Computed values

BaLu2S4 in Cmcm | HSE | theoretical band gap: 2.11 eV
Cs2BeSiO4 in #44 | r²SCAN+rVV10 | atomic volume: 17.6 Å3/atom
intermetallic ZrAgCuAl in #99 | SevenNet-0 (machine-learned potential) | atomic volume: 16.7 Å3/atom
La2V2O3Te2 in I4/mmm, double counting: following, kelvin: 600 | PBEsol+DMFT at 600 K | magnetic-ion contribution to the states at the poorer edge of that gap: 78 %
technetium copper silicide Tc7CuSi13 in #9 | r²SCAN (remark: without LO-TO splitting) | highest optical phonon frequency at Γ: 516 1/cm
zinc cobalt molybdenum oxide Zn2CoMoO6 in #146 | r²SCAN+U | atomic volume: 10.7 Å3/atom
MgZnSSe in P3m1, at 1.5 GPa | GGA-PBEsol (remark: without LO-TO splitting) | highest optical phonon frequency at Γ: 360 1/cm
tetragonal zirconium(II) hydride, at a pressure of 8 GPa | r²SCAN | theoretical band gap: 0.00 eV